{"compound": "triclinic C14H14B2N2O12Pt", "space_group": "P-1, triclinic", "method": "r2SCAN + SOC", "spin-splitting energy ΔE (VB) [meV]": 0.00, "valence-band spin-splitting strength αv [eV Å]": 0.00, "spin-splitting energy ΔE (CB) [meV]": 0.00, "linear spin-splitting coefficient of the conduction band [eV Å]": 0.00}
{"compound": "rhombohedral BeB12N2", "space_group": "R-3m, rhombohedral", "method": "r2SCAN+rVV10", "ΔEf [eV per atom]": -0.50}
{"compound": "monoclinic La5Au2", "space_group": "C2/c, monoclinic", "system": "(11-1) facet", "method": "DFT-r2SCAN", "WF [eV]": 2.77}
{"compound": "Fe4N(110) (Pm-3m) on a BiFeO3(11-20) (R3c) substrate", "method": "r2SCAN+rVV10", "minimum distance across the interface d_min [Å]": 1.83, "interface dipole potential step ΔV [eV]": -0.80}
{"compound": "monoclinic Sr2YAgSe4", "space_group": "P2/m, monoclinic", "method": "r2SCAN+rVV10 shifted to the HSE06 gap", "long-wavelength limit of the optical refractive index n∞": 2.43, "high-frequency dielectric constant": 5.92, "n(589 nm)": 2.62, "long-wavelength birefringence": 0.058, "birefringence at a wavelength of 589 nm": 0.087, "direct optical absorption onset E_onset at 1 μm⁻¹ [eV]": 2.76}
{"compound": "monoclinic Ti4N5", "space_group": "C2/m, monoclinic", "method": "DFT-r2SCAN", "compression modulus [GPa]": 246}
{"compound": "Mg7TiH16", "space_group": "Fm-3m", "system": "neutral Ti-on-Mg antisite (site 2 of 2), 24-atom cell", "method": "DFT-HSE06", "density of states N(E) averaged over approximately EF ± 0.4 eV [states/eV per atom]": 0.069, "net spin magnetization integrated over the cell [μB]": 2.307, "highest spin moment of any atom [μB]": 0.669}
{"compound": "orthorhombic Ba5Ta2O10", "space_group": "Cmc21, orthorhombic", "method": "DFT-HSE06", "calculated VBM–CBM gap [eV]": 4.39}
{"compound": "Fe2P-type Pt2Ge", "space_group": "P-62m", "system": "holes", "method": "r2SCAN + SOC", "remark": "The undoped crystal's own electrons and holes change the coefficient by 10 μV/K or more up to 10²¹ per cm³ at 300 K, up to 10²¹ at 600 K and up to 10²¹ at 900 K, and the second set's often at heavier doping and lower temperature too. Those values hang on the overlap, and on giving electrons and holes the same relaxation time. HSE06 gives these bands no gap", "thermopower at 600 K for a doping level of 1e+18 cm⁻³ [μV/K]": 6, "thermopower at 600 K for a doping level of 1e+19 cm⁻³ [μV/K]": 6, "thermopower at 600 K for a doping level of 1e+20 cm⁻³ [μV/K]": 6, "thermopower at 600 K for a doping level of 1e+21 cm⁻³ [μV/K]": 6}
{"compound": "InAl4Sb5", "space_group": "Imm2", "method": "DFT-r2SCAN", "remark": "signs depend on the cell's orientation", "d32 (SHG) [pm/V]": 89.9, "d31 (SHG) [pm/V]": -84.4, "d33 (SHG) [pm/V]": 2.07}
{"compound": "trigonal GeSb4Se4", "space_group": "P-3m1, trigonal", "method": "r2SCAN+rVV10", "average volume of germanium atoms by Bader partitioning [Å3]": 18.4, "average volume of antimony atoms by Bader partitioning [Å3]": 27.6, "average volume of selenium atoms by Bader partitioning [Å3]": 28.9}
{"compound": "triclinic Cs23Ba3GdNi4F48", "space_group": "P1, triclinic", "method": "r2SCAN+U", "calculated lowest direct bandgap [eV]": 0.87}